Calculated properties

InAl5AsSb5 in P3m1 by PBEsol -> volume of the unit cell (12 atoms) 346.6 Å³
Sr3Fe2O4Br2 in I4/mmm by r2SCAN+rVV10 -> volume of the unit cell 375.1 Å³, number of formula units Z 2, volume per atom 17.05 Å³
HfTa2Nb2N5 in I4mm by PBEsol -> volume of the unit cell (Z = 2) 214.1 Å³
TlLuO2 in R-3m by r2SCAN -> volume of the unit cell (hexagonal axes, Z = 3) 194.5 Å³
C1 Ge1 Pb2 in P-4m2 by PBEsol -> volume of the unit cell 98.91 Å³, number of formula units Z 1
CsCu2Cl3 in Cmcm by HSEsol -> volume of the unit cell 622.1 Å³, number of formula units Z 4
barium iridium rhodium phosphide (BaIrRhP2) in I-4m2 by r2SCAN-L -> volume of the unit cell 200.1 Å³, number of formula units Z 2, volume per atom 20.01 Å³
calcium platinum oxide (Ca2Pt3O8) in R-3m by HSE06 -> volume of the unit cell (hexagonal axes, Z = 3) 510.5 Å³
magnesium cobalt germanide (MgCoGe2) in Cmcm by r2SCAN -> volume of the unit cell 240.8 Å³, number of atoms in the cell 16, volume per atom 15.05 Å³
Hf4 S6 Se4 Ti1 in P3m1 by r2SCAN+D3(BJ) -> volume of the unit cell 343.0 Å³, number of atoms in the cell 15
Nb3Ru in Pm-3n by optB88-vdW -> volume of the unit cell 137.4 Å³, number of atoms in the cell 8, volume per atom 17.17 Å³
BaAgSn3 intermetallic in I4mm by PET-OMat-S (machine-learned potential) -> volume of the unit cell 298.3 Å³, number of atoms in the cell 10
γ-TaNO by PET-OMat-S (machine-learned potential) -> volume of the unit cell 329.6 Å³, number of atoms in the cell 24
Na3Li4Cu2Br11 in P-1 by r2SCAN -> volume of the unit cell (20 atoms) 514.6 Å³
C7H7Cl2NO2S in P-1 by r2SCAN+rVV10 -> volume of the unit cell 451.6 Å³, number of atoms in the cell 40
Tl2HfO3 in Cmcm by r2SCAN -> volume of the unit cell 527.0 Å³, number of formula units Z 4